cuspidine (Ca4Si2O7F2), interstitial O, in the growth regime where the defect forms most readily by r2SCAN with HSE06 band edges => formation energy (EF = Eg/2) 1.47 eV
MgZnO2 (R-3m), Cl on O's site, in the growth that favours it most by r2SCAN with HSE06 band edges => formation energy (EF = Eg/2) 1.88 eV
La2 O5 Pd2 (No. 84), Pd-on-La antisite defect, in the growth regime where the defect forms most readily by r2SCAN with HSE06 band edges (remark: further charges may be stable) => formation energy (EF = Eg/2) 0.64 eV
Se1 Te3 Zn4 (No. 215), F replacing Se, in the growth regime where the defect forms most readily by r2SCAN+rVV10 with HSE06 band edges => formation energy (EF = Eg/2) 1.60 eV
S3 Sb4 Se3 (No. 26), N replacing S, 2b position, fractional coordinates 0.5, 0.45, 0.27, optimal growth conditions for forming the defect by r2SCAN+rVV10 with HSE06 band edges => formation energy (EF = Eg/2) 2.30 eV
Bi1 Cu2 La1 O2 S2 (No. 99), F replacing S, 1b position, fractional coordinates 0.5, 0.5, 0.83, optimal growth conditions for forming the defect by r2SCAN with HSE06 band edges => formation energy (EF = Eg/2) 1.30 eV
Ba2 Hf1 O6 Ti1 (No. 99), Ba monovacancy, in the growth regime where the defect forms most readily by r2SCAN with HSE06 band edges => formation energy (EF = Eg/2) 0.89 eV
LiPrO2 (P21/c), O vacancy, site 4e at 0.07 0.63 0.8, in the growth that favours it most by r2SCAN with HSE06 band edges => formation energy (EF = Eg/2) -0.86 eV